Computed values

Crystal & Symmetry & Functional & Mean atomic volume [Å3/atom] \\
\hline
Ti6Ni4InGa & I4/mmm & PET-OMat-S (machine-learned potential) & 14.9 \\
monoclinic YBi3Ti3O12 & Pc, no. 7 & DFT (r2SCAN) & 12.7 \\
TaRuCu & I4mm & DFT (r2SCAN) & 14.5 \\
RbAuTlSb & Amm2 & r2SCAN+rVV10 & 32.6 \\